Simulation summary

compound & symmetry & functional & result \\
\hline
SrCaPd2Ga4Si2 & C2, No. 5 & PET-OMAD-S (machine-learned potential) & volume of the unit cell 368.8 Å³; number of formula units Z 2; volume per atom 18.44 Å³ \\
rock-salt ZrN & Fm-3m & DFT-PBE & volume of the unit cell 96.39 Å³; number of atoms in the cell 8 \\
SbPO5 & P4/nmm & DFT-r2SCAN & unit cell volume 159.3 Å³; number of atoms in the cell 14 \\
SrRhZn & P4/nmm, No. 129 & DFT-r2SCAN & unit cell volume 141.7 Å³; number of atoms in the cell 6; volume per atom 23.62 Å³ \\
heazlewoodite (Ni3S2) & - & DFT (LDA) & conventional cell volume (hexagonal axes, Z = 3) 186.9 Å³ \\
LaAsO4 & I41/amd, No. 141 & DFT-r2SCAN & volume of the unit cell 359.7 Å³; number of atoms in the cell 24; volume per atom 14.99 Å³ \\
Nb4Zn5 & I4/mmm, No. 139 & DFT-r2SCAN & unit cell volume (Z = 2) 288.7 Å³ \\
La2O2(O2) & P3121 & DFT-r2SCAN & cell volume V (18 atoms) 279.4 Å³; volume per atom 15.52 Å³ \\
CaMgW4O10 & Amm2, No. 38 & DFT-r2SCAN & volume of the conventional unit cell (Z = 2) 399.2 Å³ \\
HfMnZn2 & P63mc & DFT-r2SCAN & volume of the conventional unit cell 377.5 Å³; number of atoms in the cell 24 \\
Sr3As4 & Fdd2, No. 43 & r2SCAN+rVV10 & unit cell volume (Z = 8) 1584 Å³; volume per atom 28.28 Å³ \\
Cs2NiTeO6 & P-3m1, No. 164 & DFT-HSE06 & cell volume V (Z = 1) 186.0 Å³; volume per atom 18.60 Å³ \\